Sn2B2O7 in C2/m, No. 12 / DFT-r2SCAN / unit cell volume 215.6 Å³ / number of formula units Z 2 / volume per atom 9.800 Å³
Cu2PdGeO5 in P21, No. 4 / DFT-r2SCAN / unit cell volume (72 atoms) 763.2 Å³ / volume per atom 10.60 Å³
TaNb2Pt3 in Pmma, No. 51 / DFT-r2SCAN / unit cell volume (12 atoms) 193.9 Å³
SrMgBeSb2 in P3m1, No. 156 / DFT-r2SCAN / unit cell volume 136.8 Å³ / number of formula units Z 1
CuCl in Fm-3m / DFT-r2SCAN / unit cell volume (Z = 4) 131.5 Å³
Ba2MnH7 in Imm2, No. 44 / DFT-r2SCAN / unit cell volume (20 atoms) 264.0 Å³
Ba3CaAg4Sn4 in C2 / DFT-r2SCAN / unit cell volume 692.1 Å³ / number of atoms in the cell 24
Y2Co5As2 in P4/mmm, No. 123 / DFT-PBEsol / unit cell volume 130.8 Å³ / number of atoms in the cell 9
Ge10Se3 in Im-3, No. 204 / r²SCAN+rVV10 / unit cell volume (Z = 4) 1190 Å³
Ba3SrPb2O6 in P-3m1, No. 164 / DFT-PBEsol / unit cell volume (12 atoms) 240.7 Å³
Ag2CuAl in P4/mmm, No. 123 / SCAN+rVV10 / unit cell volume (Z = 1) 59.16 Å³
Hf4Al3C6 in P63/mmc / DFT-r2SCAN / unit cell volume (26 atoms) 311.5 Å³
LaZnGeF in P4/nmm, No. 129 / DFT-r2SCAN / unit cell volume 146.9 Å³ / number of atoms in the cell 8
Cu4O3 in I41/amd, No. 141 / r²SCAN+rVV10 / unit cell volume (28 atoms) 327.3 Å³
Sc2InAlN4 in Cmmm, No. 65 / DFT-PBEsol / unit cell volume (16 atoms) 173.1 Å³
WCd7As16 in I222, No. 23 / r²SCAN+rVV10 / unit cell volume (Z = 2) 1163 Å³
Nd2GaAlO6 in P21/c, No. 14 / DFT-HSE06 / unit cell volume 221.4 Å³ / number of formula units Z 2 / volume per atom 11.07 Å³
Rh7Au in Fm-3m, No. 225 / DFT-r2SCAN / unit cell volume 453.4 Å³ / number of formula units Z 4
PbGe in F-43m, No. 216 / DFT (LDA) / unit cell volume 234.7 Å³ / number of formula units Z 4
Ir2CuGa3 in C2, No. 5 / DFT-r2SCAN / unit cell volume (Z = 2) 165.7 Å³
CdCN2 in I-4m2, No. 119 / DFT (LDA) / unit cell volume (Z = 2) 125.1 Å³ / volume per atom 15.64 Å³
MgSnN2 in R3m, No. 160 / DFT-r2SCAN / unit cell volume (hexagonal axes, Z = 3) 168.9 Å³ / volume per atom 14.08 Å³
CuAl3P2Se2 in P-4m2, No. 115 / DFT-r2SCAN / unit cell volume (Z = 1) 168.5 Å³ / volume per atom 21.06 Å³
Sc3InSe4 in Pmm2, No. 25 / r²SCAN+rVV10 / unit cell volume 1865 Å³ / number of atoms in the cell 80